Simulation summary

According to PET-MAD-S 1.6 (machine-learned potential), HfAuIn (space group P4/nmm) has a heat of formation of -0.3 eV/atom.
At the r2SCAN+U level, cubic Mo₃Ir₂O₁₂ (space group Ia3̄d) shows a heat of formation of -1.5 eV/atom.
According to PET-OMat-S (machine-learned potential), ZrCuAl2 (space group Cmcm) has a heat of formation of -0.4 eV/atom.
According to r2SCAN, wurtzite-stannite CdCu₂GeS₄ (space group Pmn2₁) has a heat of formation of -0.5 eV/atom.
At the vdW-DF-cx level, rhombohedral NbNaSe₃ (space group R3̄) shows a heat of formation of -0.9 eV/atom.
At the r2SCAN level, hexagonal AlV₂N (space group P6₃/mmc) shows a heat of formation of -0.9 eV/atom.
According to BEEF-vdW, eulytite-type Bi₄Ge₃O₁₂ has a heat of formation of -1.5 eV/atom.
According to r2SCAN+rVV10, trigonal Ti₆N (space group P3̄1m) has a heat of formation of -0.6 eV/atom.
According to PBEsol, monoclinic La₄H₁₁F (space group Cm) has a heat of formation of -0.9 eV/atom.
At the r2SCAN level, trigonal Al₂Pt₂LaIn (space group P3̄m1) shows a heat of formation of -0.9 eV/atom.
According to r2SCAN, tetragonal Au₂IrSc₃ (space group P4/mmm) has a heat of formation of -0.9 eV/atom.
According to r2SCAN, orthorhombic Bi₃Pt₂Mg₈ (space group Cmmm) has a heat of formation of -0.4 eV/atom.
According to PBEsol, orthorhombic InBiSe₃ (space group Pnma) has a heat of formation of -0.4 eV/atom.
At the PET-OMAD-S (machine-learned potential) level, LaIrSn3 (space group I4mm) shows a heat of formation of -0.6 eV/atom.
At the HSE06 level, beta-cristobalite SiO₂ (space group Fd3̄m) shows a heat of formation of -2.9 eV/atom. As measured, SiO2 (Fd-3m) has a formation enthalpy of -905.5 kJ/mol (high cristobalite, 298 K).
According to BEEF-vdW, with its ensemble's spread, rock salt AgCl has a heat of formation of -0.6 eV/atom. Experimentally, AgCl (Fm-3m) has a formation enthalpy of -127 kJ/mol (298 K).
At the r2SCAN+rVV10 level, orthorhombic MnSbSe₃ (space group Pnma) shows a heat of formation of -0.5 eV/atom.
According to PBE+D3, orthorhombic V₂O₅ (space group Pmmn) has a heat of formation of -2.2 eV/atom. Measurements on V2O5 (Pmmn) find a formation enthalpy of -373 kcal/mol (298 K).
According to PBEsol, hexagonal Mo₃V₅Zr₄ (space group P6̄m2) has a heat of formation of 0.0 eV/atom.
At the r2SCANh level, rhombohedral HfMgGe₃O₉ (space group R3̄) shows a heat of formation of -2.4 eV/atom.
According to r2SCAN, RhGaSb (space group F-43m) has a heat of formation of -0.4 eV/atom.
At the PBEsol level, tetragonal NiAu₂ScB (space group P4/mmm) shows a heat of formation of -0.2 eV/atom.
According to r2SCAN, trigonal SnHgTeO₆ (space group P3̄1c) has a heat of formation of -1.2 eV/atom.
At the r2SCAN+U+rVV10 level, monoclinic PdCu₃Br₈ (space group C2/m) shows a heat of formation of -0.4 eV/atom.
According to r2SCAN, BaFeSi3 (space group I4mm) has a heat of formation of -0.1 eV/atom.
According to PBEsol, rhombohedral Ti₃Te₂Se (space group R32) has a heat of formation of -0.8 eV/atom.
At the r2SCAN level, cubic Co₄SrAs₁₂ (space group Im3̄) shows a heat of formation of -0.4 eV/atom.
At the r2SCAN level, HoZn3 (space group Pnma) shows a heat of formation of -0.4 eV/atom.
At the r2SCAN level, hexagonal PtYCa (space group P6̄2m) shows a heat of formation of -0.9 eV/atom.
At the r2SCAN level, trigonal Sn₅Cu₂Pt₄Hf₄ScCaSb (space group P3m1) shows a heat of formation of -0.9 eV/atom.
At the r2SCAN level, monoclinic ordered Sr₂Hf₀.₅Ti₀.₅O₄ (space group C2/m) shows a heat of formation of -3.4 eV/atom.
At the r2SCAN level, Ba3LuRu2O9 (space group P63/mmc) shows a heat of formation of -2.5 eV/atom.